{"formula": "Ti4NbCN4", "sg": "R3m", "xc": "r²SCAN", "unit cell volume (hexagonal axes) [Å³]": 296.8, "number of atoms in the cell": 30, "volume per atom [Å³]": 9.895}
{"formula": "Al2BIn", "sg": "C2/m", "xc": "HSE", "unit cell volume [Å³]": 141.4, "number of formula units Z": 2}
{"formula": "NbW3CN3", "sg": "Pmm2", "xc": "DFT-LDA", "unit cell volume [Å³]": 81.33, "number of formula units Z": 1}
{"formula": "CsPS3SeSr", "sg": "Pnma", "xc": "r2SCAN+rVV10", "unit cell volume [Å³]": 769.2, "number of formula units Z": 4, "volume per atom [Å³]": 27.47}
{"formula": "AlLa2Ni", "sg": "Pm-3m", "xc": "r²SCAN", "unit cell volume [Å³]": 400.6, "number of atoms in the cell": 16}
{"formula": "FeNi3", "sg": "I4/mmm", "xc": "r²SCAN", "remark": "not the ground state; doubtful", "unit cell volume [Å³]": 86.73, "number of formula units Z": 2, "volume per atom [Å³]": 10.84}
{"formula": "Be3Mn4O12SSi3", "sg": "P-43n", "xc": "vdW-DF3-opt2", "unit cell volume (Z = 2) [Å³]": 562.1}
{"formula": "SnSe", "sg": "Pm-3m", "xc": "PET-MAD-S 1.6 (machine-learned potential)", "unit cell volume [Å³]": 49.11, "number of atoms in the cell": 2}
{"formula": "SmOCl", "sg": "P4/nmm", "xc": "GGA-PBEsol", "unit cell volume [Å³]": 103.1, "number of formula units Z": 2}
{"formula": "BiBr6Cs2In", "sg": "Fm-3m", "xc": "HSE", "unit cell volume [Å³]": 1688, "number of atoms in the cell": 40}
{"formula": "AsK2Rb", "sg": "Fm-3m", "xc": "r2SCAN+rVV10", "unit cell volume (Z = 4) [Å³]": 525.0}
{"formula": "C2H6KO10P2V2", "sg": "P-1", "xc": "r2SCAN+U+rVV10", "unit cell volume [Å³]": 515.2, "number of formula units Z": 2, "volume per atom [Å³]": 11.20}